Simulation summary

BiPtO3 in P21/m | r²SCAN | shortest Pt–O distance 1.99 Å | shortest Bi–O distance 2.15 Å
trifluoramine oxide in Pa-3, (100) slab | r²SCAN | surface energy 0.03 J/m^2
CaBiGaB2O7 in Cmm2 | r²SCAN | conduction-band Fröhlich electron–phonon coupling constant 3.24 | Eb (electron polaron) 192 meV | conduction-band polaron mass 1.8 m₀ | hole Fröhlich coupling constant 6.28 | averaged LO-phonon energy ELO 57 meV
Cs2MnNpO6 in I4/mmm, Mössbauer signal from 237Np nuclei | r²SCAN | isomer shift at Np nuclei (NpAl2 standard) -78 mm/s
NaLi2Au3C6 in R32 | SevenNet-l3i5+D3(BJ) (machine-learned potential) | volume per atom 16.6 Å³/atom
Ir3Al in I4/mcm | MACE-MPA-0 (machine-learned potential) | enthalpy of formation -0.36 eV per atom
Sc2Ni2Si in C2/c | r²SCAN | small-sphere absorption in water over the 400–700 nm range 17 μm²/μm³ | small-sphere absorption in water over the 700–1350 nm range 5.7 μm²/μm³
vanadium dioxide in C2/m, at 600 K | r2SCAN+U | κL 9.3 W m⁻¹ K⁻¹ | lattice thermal conductivity κl in the absence of isotopic disorder 9.3 W m⁻¹ K⁻¹ | lattice thermal conductivity at a grain size of 100 nm 7.1 W m⁻¹ K⁻¹ | lattice thermal diffusivity (D_lat) 2.7 mm²/s | volumetric heat capacity at constant volume 3.41 MJ/(m³ K) | heat-capacity-weighted anharmonic phonon linewidth as a percentage of frequency 3.3
cesium gadolinium sulfate in P-3 | r2SCAN shifted to the HSE06 gap | real part of the refractive index at 589 nm with the electric field perpendicular to c 1.52 | nc(589 nm) 1.54
Gd2Si2O7 in P41212 | r²SCAN | Gd phonon band center 142 cm⁻¹ | Si phonon band center 580 cm⁻¹ | O phonon band center 481 cm⁻¹
pyrochlore indium germanate, B_Ge defect, 1 in 8 | mBEEF | M_tot per cell 1 Bohr magnetons | largest local spin magnetic moment μ_spin 0.427 Bohr magnetons
zinc metagermanate in R-3c | GGA-PBEsol | enthalpy of formation -1.60 eV per atom